crystal & symmetry & theory & σ_abs/V for a small spherical nanoparticle in water at λ = 400–700 nm [μm²/μm³] & σ_abs/V for a small spherical nanoparticle in water at λ = 700–1350 nm [μm²/μm³] \\
\hline
Ti₅Ta₅Si₆ & No. 38 & DFT-r2SCAN & 13 & 4.9 \\
RuIr₆Zn & No. 123 & DFT-r2SCAN & 7.4 & 1.7 \\
ZrNiGe₂ & No. 129 & DFT-r2SCAN & 14 & 4.9 \\
BaMg₂In₂ & No. 123 & DFT-r2SCAN & 23 & 5.2 \\
La₄GeSe₃ & No. 139 & r2SCAN+rVV10 & 19 & 16 \\
Sr₂Pt₄InSn₃ & No. 115 & DFT-r2SCAN & 30 & 5.8 \\
SrMg5Ge3 & Cmcm & DFT-r2SCAN & 8.0 & 1.1 \\
AuSnNb₂S₄ & No. 164 & DFT-r2SCAN & 12 & 5.9 \\
BaPd₄P₂ & No. 65 & DFT-r2SCAN & 20 & 9.1 \\
Mg₂Al & No. 12 & DFT-r2SCAN & 4.2 & 1.2 \\
Sr₂Mg₄Ge₃Si & No. 115 & DFT-r2SCAN & 9.5 & 11 \\
Mg3ZnGa3Ge2 & P-62m & DFT-r2SCAN & 6.9 & 3.7 \\
Sc3Nb & I4/mmm & DFT-r2SCAN & 18 & 4.4 \\
MgZn₂Ga₂ & No. 139 & DFT-r2SCAN & 9.4 & 4.4 \\
Sr₂PdIn₃ & No. 8 & DFT-r2SCAN & 21 & 5.4 \\
FeCu₃ & No. 187 & DFT-r2SCAN & 18 & 4.5 \\